Formula; Symmetry; Theory; Result
monoclinic C14H12N2O4S; P2_1; r2SCAN+rVV10; "number of electrons in occupied 2p states per C atom 2.8; band center ε_2p − E_VBM of occupied C states -4.38 eV; number of electrons in occupied 1s states per H atom 0.7; band center ε_1s − E_VBM of occupied H states -5.53 eV; number of electrons in occupied 2p states per O atom 4.6; band center ε_2p − E_VBM of occupied O states -3.37 eV"
hexagonal Y-Pt-Ga compound Y3PtGa5; P-62m; DFT-r2SCAN; "number of electrons in occupied 4p states per Ga atom 2.3; occupied Ga 4p band centre relative to E_F -2.98 eV"
monoclinic zirconium cobalt germanide Zr4Co3Ge; Pm; DFT-r2SCAN; "number of electrons in occupied 4p states per Ge atom 3.2; occupied Ge 4p band centre relative to E_F -3.09 eV"
hexagonal SnZr4GeC2; P-6m2; DFT-r2SCAN; "number of electrons in occupied 4d states per Zr atom 2.9; number of electrons in occupied 5s states per Sn atom 1.4; occupied Sn 5s band centre relative to E_F -7.64 eV; number of electrons in occupied 5p states per Sn atom 2.8; occupied Sn 5p band centre relative to E_F -2.99 eV; number of electrons in occupied 4s states per Ge atom 1.5"
rhombohedral zirconium ruthenium antimonide Zr2Ru3Sb2; R3m; DFT-r2SCAN; "number of electrons in occupied 4d states per Zr atom 3.0; band center ε_4d − E_VBM of occupied Zr states -2.72 eV; number of electrons in occupied 4d states per Ru atom 7.6; band center ε_4d − E_VBM of occupied Ru states -2.51 eV; number of electrons in occupied 5s states per Sb atom 1.4; band center ε_5s − E_VBM of occupied Sb states -10.69 eV"
TlInPaCl6; P-31c; r2SCAN+rVV10; "number of electrons in occupied 6d states per Pa atom 2.1; number of electrons in occupied 5f states per Pa atom 1.8; band center ε_5f − E_VBM of occupied Pa states -1.55 eV; number of electrons in occupied 3p states per Cl atom 5.3; band center ε_3p − E_VBM of occupied Cl states -4.15 eV"
monoclinic C2H6O6S2Zn; Cc; r2SCAN+rVV10; "number of electrons in occupied 3d states per Zn atom 10; band center ε_3d − E_VBM of occupied Zn states -4.64 eV; number of electrons in occupied 1s states per H atom 0.5; band center ε_1s − E_VBM of occupied H states -6.08 eV; number of electrons in occupied 2p states per C atom 2.8; band center ε_2p − E_VBM of occupied C states -5.98 eV"
rhombohedral zinc gallium vanadium oxide Zn2GaV3O8; R-3; r2SCAN+U; "number of electrons in occupied 3d states per V atom 3.1; band center ε_3d − E_VBM of occupied V states -2.25 eV; number of electrons in occupied 2p states per O atom 5.1; band center ε_2p − E_VBM of occupied O states -4.36 eV"
SrMg30CoO32; P4/mmm; r2SCAN+U; "number of electrons in occupied 3d states per Co atom 7.2; band center ε_3d − E_VBM of occupied Co states -2.71 eV; number of electrons in occupied 2p states per O atom 5.5; band center ε_2p − E_VBM of occupied O states -3.24 eV"
orthorhombic AuCs2PS4; Pbcm; r2SCAN+rVV10; "number of electrons in occupied 5p states per Cs atom 6.0; band center ε_5p − E_VBM of occupied Cs states -7.58 eV; number of electrons in occupied 5d states per Au atom 9.6; band center ε_5d − E_VBM of occupied Au states -2.77 eV; number of electrons in occupied 3p states per P atom 2.8; number of electrons in occupied 3p states per S atom 4.7"
orthorhombic La-Cu-In compound La2Cu2In; Pbam; DFT-r2SCAN; "number of electrons in occupied 5d states per La atom 2.3; occupied La 5d band centre relative to E_F -2.03 eV; number of electrons in occupied 4f states per La atom 0.2; occupied La 4f band centre relative to E_F -1.44 eV; number of electrons in occupied 3d states per Cu atom 9.7; occupied Cu 3d band centre relative to E_F -3.27 eV"
rhombohedral nickel copper germanide Ni3Cu2Ge2; R-3m; DFT-r2SCAN; "number of electrons in occupied 3d states per Ni atom 8.9; occupied Ni 3d band centre relative to E_F -2.13 eV; number of electrons in occupied 3d states per Cu atom 9.7; occupied Cu 3d band centre relative to E_F -2.99 eV; number of electrons in occupied 4s states per Ge atom 1.5; occupied Ge 4s band centre relative to E_F -9.68 eV"
tetragonal Pd-Pt-Zn compound Pd12PtZn3; P4/mmm; DFT-r2SCAN; "number of electrons in occupied 4d states per Pd atom 9.4; occupied Pd 4d band centre relative to E_F -2.61 eV; number of electrons in occupied 5d states per Pt atom 9.0; occupied Pt 5d band centre relative to E_F -2.75 eV; number of electrons in occupied 3d states per Zn atom 10; occupied Zn 3d band centre relative to E_F -6.95 eV"
Hf4Fe2Bi5; P2/m; r2SCAN+rVV10; "number of electrons in occupied 6p states per Bi atom 3.4; occupied Bi 6p band centre relative to E_F -2.68 eV"
trigonal zirconium titanium carbide ZrTi3C2; P-3m1; DFT-r2SCAN; "number of electrons in occupied 4d states per Zr atom 3.0; occupied Zr 4d band centre relative to E_F -2.16 eV; number of electrons in occupied 3d states per Ti atom 2.8; occupied Ti 3d band centre relative to E_F -1.88 eV; number of electrons in occupied 2p states per C atom 3.4; occupied C 2p band centre relative to E_F -3.34 eV"
rhombohedral zirconium tantalum selenide Zr3TaSe8; R-3m; r2SCAN+rVV10; "number of electrons in occupied 4d states per Zr atom 2.7; number of electrons in occupied 5d states per Ta atom 3.6; number of electrons in occupied 4p states per Se atom 4.5; occupied Se 4p band centre relative to E_F -3.30 eV"
orthorhombic Sr-Pt-Ag compound Sr2Pt5Ag5; Pmmm; DFT-r2SCAN; "number of electrons in occupied 5d states per Pt atom 9.2; occupied Pt 5d band centre relative to E_F -2.66 eV; number of electrons in occupied 4d states per Ag atom 9.8; occupied Ag 4d band centre relative to E_F -4.85 eV"
tetragonal Pd-Pt-Cu compound Pd4Pt4Cu; I4/mmm; DFT-r2SCAN; "number of electrons in occupied 4d states per Pd atom 9.2; occupied Pd 4d band centre relative to E_F -2.77 eV; number of electrons in occupied 5d states per Pt atom 9.0; occupied Pt 5d band centre relative to E_F -3.13 eV; number of electrons in occupied 3d states per Cu atom 9.8; occupied Cu 3d band centre relative to E_F -2.08 eV"
tetragonal Ba-Ag-Bi compound BaAg2Bi2; P4/nmm; r2SCAN+rVV10; "number of electrons in occupied 6p states per Bi atom 4.0; occupied Bi 6p band centre relative to E_F -2.48 eV"
orthorhombic V-Cr-Ga compound V6Cr5Ga; Immm; DFT-r2SCAN; "number of electrons in occupied 4p states per Ga atom 2.7; occupied Ga 4p band centre relative to E_F -3.01 eV"
CoGe; P6/mmm; DFT-r2SCAN; "number of electrons in occupied 3d states per Co atom 8.0; occupied Co 3d band centre relative to E_F -1.91 eV; number of electrons in occupied 4s states per Ge atom 1.5; occupied Ge 4s band centre relative to E_F -9.27 eV; number of electrons in occupied 4p states per Ge atom 2.8; occupied Ge 4p band centre relative to E_F -4.15 eV"
hexagonal Ca-Eu-Pd-Tl compound CaEuPd4Tl2; P-6m2; DFT-r2SCAN; "number of electrons in occupied 5d states per Eu atom 1.6; occupied Eu 5d band centre relative to E_F -2.96 eV; number of electrons in occupied 4f states per Eu atom 6.8; occupied Eu 4f band centre relative to E_F -0.27 eV; number of electrons in occupied 4d states per Pd atom 9.4; occupied Pd 4d band centre relative to E_F -2.80 eV"
trigonal Zn2V8C3N3; P-3m1; DFT-r2SCAN; "number of electrons in occupied 3d states per V atom 3.7; occupied V 3d band centre relative to E_F -2.94 eV; number of electrons in occupied 3d states per Zn atom 10; occupied Zn 3d band centre relative to E_F -7.04 eV; number of electrons in occupied 2p states per C atom 3.3; occupied C 2p band centre relative to E_F -4.49 eV"
thiourea (CH4N2S); Pnma; r2SCAN+rVV10; "number of electrons in occupied 3p states per S atom 4.5; band center ε_3p − E_VBM of occupied S states -1.54 eV"